r2SCAN+U gives Mn3O2F4 (P41212) a density of 4.36 g/cm³, an energy above competing phases of 45 meV/atom and a states at Fermi level of 0.06 per eV per atom.
r²SCAN predicts that V2SnC MAX phase has a density of 7.16 g/cm³, an energy above competing phases of 44 meV/atom, a cohesive energy of 5.44 eV/atom and a states at Fermi level of 0.57 per eV per atom.
PBE gives Pr3Zn11 (Immm) a density of 7.03 g/cm³ and a states at Fermi level of 0.51 per eV per atom.
r²SCAN predicts that FrUTaO6 (Imma) (no spin) has a density of 7.74 g/cm³.
r²SCAN predicts that Li2TiGeB2O8 (I-4) has a density of 3.26 g/cm³, an energy above competing phases of 40 meV/atom and a cohesive energy of 5.88 eV/atom.
r²SCAN predicts that RbMn3O6 (Cm) has a density of 3.95 g/cm³, an energy above competing phases of -3 meV/atom and a cohesive energy of 4.82 eV/atom.
r²SCAN predicts that HgAl2Se4 (I-42m) has a density of 5.24 g/cm³, an energy above competing phases of 19 meV/atom and a cohesive energy of 3.35 eV/atom. When HgAl2Se4 (spinel, Fd-3m) is measured, the density is 6.06 g/cm³ (metastable high-pressure phase, X-ray density).
PBE predicts that CuSe (P-3m1) has a density of 5.51 g/cm³, a cohesive energy of 3.16 eV/atom and a states at Fermi level of 0.80 per eV per atom. In experiments on CuSe (P63/mmc), the cohesive energy is 603 kJ/mol (heats of formation). In experiments on CuSe (klockmannite, P63/mmc), the density is 6.122 g/cm³ (298 K, X-ray density).
PBE predicts that Fe5Co2Ge (Fmmm) has a density of 8.35 g/cm³, an energy above competing phases of 23 meV/atom, a cohesive energy of 4.87 eV/atom and a states at Fermi level of 0.67 per eV per atom.
r2SCAN+rVV10 gives RuAs2P2 (P21/c) a density of 6.12 g/cm³ and a cohesive energy of 4.34 eV/atom.
r²SCAN gives UBC (uranium borocarbide) (Cmcm) a density of 11.88 g/cm³, an energy above competing phases of -41 meV/atom, a cohesive energy of 6.94 eV/atom and a states at Fermi level of 0.54 per eV per atom.
r²SCAN predicts that CaHgGe (P63mc) has a density of 7.46 g/cm³, an energy above competing phases of -2 meV/atom, a cohesive energy of 2.69 eV/atom and a states at Fermi level of 0.04 per eV per atom.
r2SCAN+U gives V2SiO5 (Fddd) a density of 3.88 g/cm³ and an energy above competing phases of -16 meV/atom.
r²SCAN gives V3Fe (Pm-3n) (nonmagnetic calculation) a density of 7.05 g/cm³, a cohesive energy of 4.73 eV/atom and a states at Fermi level of 0.83 per eV per atom.
r²SCAN gives KTaS3 (P63mc) a density of 4.08 g/cm³ and a cohesive energy of 4.81 eV/atom.
r2SCAN+rVV10 gives Cs3Mn2GeCl9 (R3m) a density of 3.54 g/cm³, an energy above competing phases of 18 meV/atom and a cohesive energy of 3.54 eV/atom.
r²SCAN gives MnIrPtZn (P4mm) a density of 15.11 g/cm³, a cohesive energy of 4.89 eV/atom and a states at Fermi level of 0.435 per eV per atom.
r²SCAN gives Sc2PtIn8 (P4/mmm) a density of 8.10 g/cm³, an energy above competing phases of 17 meV/atom, a cohesive energy of 3.43 eV/atom and a states at Fermi level of 0.39 per eV per atom.
r²SCAN predicts that Ti3AlH (Pm-3m) has a density of 4.24 g/cm³, an energy above competing phases of -17 meV/atom, a cohesive energy of 4.40 eV/atom and a states at Fermi level of 0.80 per eV per atom.
PBEsol predicts that Mg4CuTl5 (P4/m) has a density of 8.47 g/cm³ and a states at Fermi level of 0.40 per eV per atom.
r2SCAN+rVV10 gives KMg4Bi3 (Cmcm) a density of 5.06 g/cm³ and a cohesive energy of 2.43 eV/atom.
PBEsol predicts that HfC2 (P6/mmm) has a density of 11.98 g/cm³, a mean distance to the nearest neighbour of 2.037 Å, a lattice constant a of 3.181 Å, a lattice constant c of 3.201 Å and a mean distance from the C site to its 3 nearest neighbours of 1.837 Å.
r2SCAN+rVV10 gives GeAs2Te4 (R-3m) a density of 6.22 g/cm³ and a cohesive energy of 2.88 eV/atom. Experiment gives GeAs2Te4 (R-3m) a density of 6.26 g/cm³ (trigonal, X-ray density).
r2SCAN+U gives NiFe2TcO6 (R3) a density of 5.85 g/cm³ and an energy above competing phases of 34 meV/atom.